{"formula": "F-43m BAs(110) on I-42d CuInSe2(110)", "xc": "r2SCAN+rVV10 with HSE06 band edges", "barrier height for holes going from the film to the substrate [eV]": 0.51, "barrier height for electrons going from the substrate to the film [eV]": 1.52}
{"formula": "AgMoF6", "sg": "P-1", "xc": "r2SCAN+U and HSE06", "ion-clamped dielectric constant": 2.54, "ε_ionic": 3.87, "optical index n": 1.59, "birefringence magnitude": 0.054, "electronic zero-frequency reflectivity R(0)": 0.053, "α_el [Å³ per formula unit]": 10.1}
{"formula": "Ba2Pt3CuSb4", "sg": "P-4m2", "xc": "r2SCAN meta-GGA", "avg. Im ε_inter for λ from 800 to 2500 nm": 25}
{"formula": "Sr2AuP", "sg": "P21/m", "xc": "HSE06 hybrid DFT", "calculated direct band gap [eV]": 1.25, "calculated band gap with SOC [eV]": 1.20, "calculated direct band gap with SOC [eV]": 1.22}
{"formula": "Sr2Y2Si2O", "sg": "I4/mmm", "xc": "r2SCAN meta-GGA", "spectral reflectance R(λ) at 450 nm [%]": 46, "spectral reflectance R(λ) at 550 nm [%]": 38, "spectral reflectance R(λ) at 633 nm [%]": 37, "spectral reflectance R(λ) at 650 nm [%]": 39}
{"formula": "film of Cs2Se3 (010) on magnesium sulfide (100), lattice match 2", "xc": "r2SCAN+rVV10 with HSE06 band edges", "barrier height for holes going from the film to the substrate [eV]": 0.819, "barrier height for electrons going from the substrate to the film [eV]": -1.38}
{"formula": "La2Fe2C3", "sg": "C2/m", "xc": "r2SCAN + SOC", "MCA constant [MJ/m³]": 0.54, "E_MAE [meV per magnetic atom]": 0.18}
{"formula": "Ca3ZnO4", "sg": "Pmn21", "xc": "HSE06 hybrid DFT", "calculated band gap E_g [eV]": 3.98}
{"formula": "1L arsenene/nickel (100) interface", "xc": "r2SCAN+rVV10 with HSE06 band edges", "remark": "the sheet didn't stay whole; this method failed a lab check: a barrier's change between two contacts, against spectra", "electron injection barrier [eV]": 0.924, "hole injection barrier [eV]": 1.18}
{"formula": "Cu3NbSe2S2", "sg": "Cmm2", "case": "S vacancy", "xc": "r2SCAN with HSE06 band edges", "E_ZPL (electron capture, initial charge +1) [eV]": 1.32, "d_FC (electron capture, initial charge state +1) [eV]": 0.38, "mean phonon energy E_ph for capture of an electron by the +1 charge state [meV]": 12, "S (Huang–Rhys, lower bound) for e⁻ capture at q = +1": 31.1, "classical activation energy for non-radiative electron capture by a centre of charge +1 [eV]": 0.59, "peak emission energy E_em for electron capture at charge +1 (if radiative) [eV]": 0.94}
{"formula": "Ba3SrNb2O9", "sg": "P-3m1", "case": "+1% uniaxial strain along [11-20]", "xc": "r2SCAN meta-GGA", "average transverse strain [%]": -0.349}
{"formula": "SrYGa", "sg": "I4/mmm", "xc": "DFT (PBEsol)", "minimum optical phonon frequency ω_min at the Γ point (imaginary modes negative) [cm^-1]": 64.73}
{"formula": "Eu(SO4)(OH)", "sg": "P21/c", "xc": "r2SCAN meta-GGA", "saturation magnetisation μ_0M_s [T]": 0.78}
{"formula": "RbUOBr4", "sg": "C2/m", "xc": "r2SCAN+rVV10", "O 2p electron count per atom (filled states)": 4.4, "DOS-weighted average of E − E_VBM over occupied O 2p states [eV]": -3.75, "Br 4p electron count per atom (filled states)": 5.3, "DOS-weighted average of E − E_VBM over occupied Br 4p states [eV]": -1.71}
{"formula": "CaNiH3BP2O10", "sg": "C2/c", "xc": "r2SCAN+U", "elastic modulus c46 [GPa]": -7.6}
{"formula": "CaZrGeO5", "sg": "C2/c", "xc": "r2SCAN meta-GGA", "EFG V_zz (Ca) [×10²¹ V/m²]": 5.91, "η of the EFG at Ca": 0.63, "Ca quadrupolar coupling constant C_Q (absolute value) [MHz]": 5.83, "highest pure quadrupole resonance frequency of calcium [MHz]": 1.20, "EFG V_zz (Zr) [×10²¹ V/m²]": -13.5, "η of the EFG at Zr": 0.42}
{"formula": "YAu5", "sg": "F-43m", "xc": "r2SCAN meta-GGA", "volume per atom [Å^3/atom]": 19.4}
{"formula": "ordered Sr0.5Ca0.5CuO2", "sg": "Amm2", "xc": "HSE06 hybrid DFT", "calculated direct band gap [eV]": 3.39}
{"formula": "Hf3N2O3", "sg": "Cmc21", "case": "neutral V(N) (3-fold site), supercell of 32 atoms", "xc": "r2SCAN+D3(BJ)-ATM", "total magnetization of the cell [μ_B]": 1, "largest on-site spin moment [μ_B]": 0.083}
{"formula": "cubic AlP", "case": "hole transport", "xc": "HSE06 + SOC", "peak relaxation-time-normalized power factor at 300 K [×10¹⁰ W/(m K² s)]": 21, "peak relaxation-time-normalized power factor at 600 K [×10¹⁰ W/(m K² s)]": 58, "peak relaxation-time-normalized power factor at 900 K [×10¹⁰ W/(m K² s)]": 100}
{"formula": "Hg0.1875Mg0.8125Se/GaAs0.75Sb0.25 on InP(110)", "xc": "HSE06 + SOC", "barrier height for holes going from the first layer to the second layer [eV]": -1.597, "calculated bandgap of the first layer [eV]": 2.463, "calculated bandgap of the second layer [eV]": 0.501}
{"formula": "Cd2(SO4)(OH)2", "sg": "C2/c", "case": "O vacancy, site 8f at 0.18 0.13 0.8, in the growth that favours it most", "xc": "r2SCAN with HSE06 band edges", "remark": "further charges may be stable", "E_form at the VBM (q = +2) [eV]": -2.68, "E_form at the VBM (q = +1) [eV]": 0.38, "E_form at the VBM (q = 0) [eV]": 1.62}
{"formula": "Ti6FeGe2", "sg": "P-62m", "xc": "r2SCAN meta-GGA", "maximum integrated spin magnetization within an atomic sphere [μ_B]": 0.51}
{"formula": "ZnAl2GeN4", "sg": "Pmn21", "xc": "HSE06 hybrid DFT", "calculated direct band gap [eV]": 4.47}
{"formula": "ordered Zr0.5Ti0.5I2", "sg": "Cm", "case": "2D sheet, 2-layer", "xc": "HSE06+D3", "E_vac − E_VBM [eV]": 4.34}
{"formula": "TlAmMo2O8", "sg": "P4/nnc", "xc": "r2SCAN meta-GGA", "spacing between the uppermost valence band and the next one of like spin [eV]": 0.00, "energy offset to the valence-band maximum of the other spin channel [eV]": 1.77}
{"formula": "Gd2GeO5", "sg": "P21/c", "case": "at 600 K", "xc": "r2SCAN meta-GGA", "cutoff frequency for 50% of the phonon heat transport [cm^-1]": 53, "cutoff frequency for 90% of the phonon heat transport [cm^-1]": 297}
{"formula": "ordered RbKSe0.5S0.5", "sg": "Pmn21", "xc": "r2SCAN meta-GGA", "calculated direct band gap [eV]": 2.674}
{"formula": "majindeite (Mg2Mo3O8)", "case": "H(i), at the defect's most favorable μ limit", "xc": "r2SCAN with HSE06 band edges", "remark": "further charges may be stable", "defect formation energy at mid-gap [eV]": 0.06}
{"formula": "CaZnAsCl", "sg": "R-3m", "xc": "r2SCAN+D3(BJ)", "minimum optical phonon frequency ω_min at the Γ point (imaginary modes negative) [cm^-1]": 42.85}
{"formula": "Ga2Al3N3P2", "sg": "R3m", "case": "at 2.5 GPa", "xc": "DFT (PBEsol)", "density of states N(E) averaged over approximately E_F ± 0.2 eV [states/eV per atom]": 0.115}
{"formula": "Ca3AuZn", "sg": "C2/m", "xc": "r2SCAN meta-GGA", "unscreened free-carrier plasma energy ħω_p [eV]": 3.38, "minimum unscreened plasma energy over polarizations [eV]": 3.18, "first (lowest) plasmon energy [eV]": 4.07, "width Δ(ħω) of the transparency band above the plasmon [eV]": 0.00, "plasmonic figure of merit −ε′/ε″ at 633 nm": 1.4, "solar absorptance of an opaque sample [%]": 29}